{"compound": "CuPt-ordered GaAs₀.₅P₀.₅", "space_group": "No. 160", "method": "the RPA on a reaction (on r²SCAN's orbitals)", "energy released by reactive uptake of O₂ in the random-phase approximation [eV per molecule]": 6.44}